Simulation summary

We ran DFT-PBEsol on Al₄AuSc₂Ge₂ (space group I4/mmm) and found that its conventional cell volume is 324.0 Å³, its number of atoms in the cell is 18 and its volume per atom is 18.00 Å³.

We ran DFT (r2SCAN) on Ta5Ru6Rh (space group Immm) and found that its unit cell volume is 370.3 Å³ and its number of atoms in the cell is 24.